DFT (r2SCAN) predicts that rhombohedral RbCmO2 (No. 166) has a principal EFG component Vzz at the Rb site of -10.3 ×10²¹ V/m², a quadrupole asymmetry parameter for rubidium of 0.01, a magnitude of e²qQ/h at the Rb site of 33.3 MHz, a highest nuclear quadrupole resonance frequency of rubidium of 16.7 MHz, a principal EFG component Vzz at the O site of 0.103 ×10²¹ V/m² and a quadrupole asymmetry parameter for oxygen of 0.12.